Simulation summary

1. GeOF$_{2}$ [P3$_{1}$21, no. 152]: HSE06+D3 (remark: relaxed again to an a axis 6% shorter than its try's) highest vibration at Γ, without the longitudinal shift, in HSE06 1041 cm⁻¹, share of the strongest infrared line in the strength of all, in HSE06 41 %, strength of the strongest infrared line in HSE06 527 km/mol per formula unit, strength per volume of all the infrared lines in HSE06 22.70 km/mol per Å³, frequency of the strongest infrared line in HSE06 946 cm⁻¹
2. BaCu$_{2}$O$_{2}$ [I4$_{1}$/amd, no. 141]: DFT-HSE06 highest vibration at Γ, without the longitudinal shift, in HSE06 607 cm⁻¹, scattering efficiency of the strongest Raman line above 50 cm⁻¹ in HSE06 31.9 10⁻⁹ per cm and steradian, scattering efficiency of all the Raman lines above 50 cm⁻¹, longitudinal ones aside, in HSE06 63.9 10⁻⁹ per cm and steradian, share of the strongest Raman line in the spectrum's area, in HSE06 50 %, frequency of the strongest Raman line in HSE06 485 cm⁻¹
3. Na$_{2}$Cu$_{5}$Si$_{4}$O$_{14}$ [P$\bar{1}$, no. 2]: DFT-HSE06 highest vibration at Γ, without the longitudinal shift, in HSE06 1037 cm⁻¹, scattering efficiency of the strongest Raman line above 50 cm⁻¹ in HSE06 19.1 10⁻⁹ per cm and steradian, scattering efficiency of all the Raman lines above 50 cm⁻¹, longitudinal ones aside, in HSE06 129.0 10⁻⁹ per cm and steradian, share of the strongest Raman line in the spectrum's area, in HSE06 15 %